Computed values

C15 ZrCr2
functional: PET-OMAD-S (machine-learned potential)
B0: 167 GPa
expt.: bulk modulus = 162 GPa (C15)

Ba3Pt2Sn7 in Cmmm, #65
functional: r²SCAN
occupation n_5p per Sn atom: 2.9
occupied Sn 5p band center relative to the Fermi level: -2.44 eV

Co2RhIr in I-4m2, #119
functional: HSE06
calculated energy band gap: 0.0 eV

BaZnIn2Sn in I4mm
functional: r²SCAN
critical temperature Tc (Coulomb pseudopotential μ* = 0.10): 0.00 K
critical temperature Tc (Coulomb pseudopotential μ* = 0.16): 0.00 K

NbIn in P2_1/m, #11
functional: r²SCAN
calculated energy band gap: 0.0 eV

MoSn5 in I4/mcm, #140, (100) surface, 3.6 Å thin film
functional: GGA-PBEsol
calculated energy band gap: 0.0 eV

GaBNAs in P-6m2, #187, biaxial ε∥ = -3%, (0001) plane
functional: HSE06+D3
strain component in the direction normal to (0001): 0.083 %

YAu3Si2 in C2/m, #12
functional: r²SCAN
lightness in the CIE L*a*b* color space: 77
a* value: 1
b*: 4
chroma C*: 4

osmium sesquisilicide (Os2Si3) in Pbcn, #60, point defect P(Si), Wyckoff position 8d at (0.13, 0.4, 0.4)
functional: r2SCAN with HSE06 band edges
E(0/+) - E_VBM: 1.42 eV
E_CBM - E(0/+): 0.00 eV

Ta2Se9 in C2/c, #15
functional: r2SCAN+rVV10 shifted to the HSE06 gap
b-axis refractive index at 589 nm: 2.98
refractive index n for 589 nm light polarised nearly normal to the b–c plane: 3.09
n(589 nm) at 9° from c: 4.75

double perovskite Ca2MgTeO6, (001) surface
functional: r2SCAN+rVV10
surface energy: 1.7 J m⁻²

Zn3Ta2O8 in C2/c, #15
functional: r²SCAN
electron Fröhlich coupling constant: 2.16
polaron binding energy for electrons: 160 meV
conduction-band polaron mass: 1.2 m₀
mean longitudinal optical phonon energy: 72 meV

I41/amd YPO4(100) on Fd-3m Si(111)
functional: r2SCAN+rVV10
minimum distance across the interface d_min: 1.85 angstrom

beryllium dicarbide (BeC2) in P4_2/mnm, #136
functional: TASK
calculated lowest direct bandgap: 2.466 eV

rhombohedral europium oxide fluoride
functional: r²SCAN
one-dimensional r.m.s. amplitude of vibration of europium atoms at 0 K: 0.030 angstrom
one-dimensional r.m.s. amplitude of vibration of oxygen atoms at 0 K: 0.055 angstrom
one-dimensional r.m.s. amplitude of vibration of fluorine atoms at 0 K: 0.060 angstrom

Mg5PaN5 in C2/m
functional: r²SCAN
energy above hull (E_hull): 69 meV atom⁻¹
cohesive energy: 4.66 eV per atom
ρ: 4.95 g cm⁻³
spin-orbit-corrected formation energy per atom: -1.138 eV per atom

Ti2LiAl3 in Cmmm, #65
functional: HSE06
calculated energy band gap: 0.0 eV

P42/mnm SnO2(100) on Pnma Bi2S3(100)
functional: r2SCAN+rVV10 with HSE06 band edges
valence-band offset (film minus the substrate): -1.77 eV
conduction-band offset (film minus the substrate): -0.539 eV

zircon-type ScPO4 in I41/amd, S on O's site, in the growth that favours it most
functional: r2SCAN with HSE06 band edges
remark: further charges may be stable
E_f(q = +1, EF = E_VBM): 0.70 eV
E_f(q = 0, EF = E_VBM): 2.35 eV

Tl2HfCl2Br4 in C2/m, #12
functional: DD-r2SCANH
calculated energy band gap: 5.3 eV

amorphous Ge8Se60Te32
functional: r2SCAN+rVV10
remark: a learned potential made the glass
mass density: 4.86 g cm⁻³

LiCr2TiO6 in P1, #1
functional: r2SCAN+U
effective valence band density of states (300 K): 9.7e+19 cm^-3
energy offset ΔE to the next same-spin valence band: 0.18 eV
energy separation between the spin-up and spin-down valence-band maxima: 1.34 eV

K3Mg2SbO6 in C2/m, #12
functional: r²SCAN
conduction-band effective mass: 0.44 m₀

SrReO4Cl in C2/m, #12
functional: r2SCAN shifted to the HSE06 gap
b-axis refractive index at 589 nm: 1.80
n(589 nm) at 7° from c: 1.85
refractive index n for 589 nm light polarised nearly normal to the b–c plane: 1.86

LTO La2NiO4
functional: r2SCAN+U
main component Vzz of the EFG tensor at La: -14.8 ×10²¹ V/m²
asymmetry parameter of the electric field gradient at La: 0.17
magnitude of the La quadrupole coupling constant: 73.8 MHz
highest-frequency La NQR line: 15.8 MHz
main component Vzz of the EFG tensor at Ni: 10.2 ×10²¹ V/m²
asymmetry parameter of the electric field gradient at Ni: 0.02

P63/mmc MnSb(10-10) on Fm-3m NaBr(110)
functional: r2SCAN+rVV10
remark: this method failed a lab check: work of separation
work of separation per unit area: 0.475 J m⁻²

SrCa2Mg2 in P4/mbm, #127
functional: r²SCAN
magnitude of the Ca quadrupole coupling constant: 1.22 MHz
highest-frequency Ca NQR line: 0.248 MHz
main component Vzz of the EFG tensor at Mg: 0.65 ×10²¹ V/m²
asymmetry parameter of the electric field gradient at Mg: 0.92
magnitude of the Mg quadrupole coupling constant: 3.12 MHz
highest-frequency Mg NQR line: 0.836 MHz

LuBiH2O2S2 in Pm, #6
functional: r2SCAN0
calculated lowest direct bandgap: 4.244 eV

InBN2 in P-4m2, #115, uniaxial [001] strain of -1.5%
functional: PBEsol on HSE06 bands with spin–orbit coupling
direction-averaged μe at 300 K: 652.0 cm2/V·s
electron mobility along the stress direction at 300 K: 592.6 cm2/V·s
average electron mobility perpendicular to the stress at 300 K: 681.7 cm2/V·s
hole mobility μh at 300 K (averaged over directions): 84.58 cm2/V·s
μp (∥ stress, 300 K): 78.58 cm2/V·s
μp (⊥ stress, avg., 300 K): 87.58 cm2/V·s

RuGa2 in Fddd, #70, (111) surface
functional: r²SCAN
surface energy: 1.7 J m⁻²

BaSrZn2O2Te2 in P3m1, #156, mobile electrons
functional: HSE06 with spin–orbit coupling
Seebeck coefficient (1e+18 cm⁻³ doping, 900 K): -513 uV/K
Seebeck coefficient (1e+19 cm⁻³ doping, 900 K): -326 uV/K
Seebeck coefficient (1e+20 cm⁻³ doping, 900 K): -203 uV/K
Seebeck coefficient (1e+21 cm⁻³ doping, 900 K): -109 uV/K

Ga3Bi3Te4Se2 in P-1, #2
functional: PET-OMAD-S (machine-learned potential)
atomic volume: 28 Å³ per atom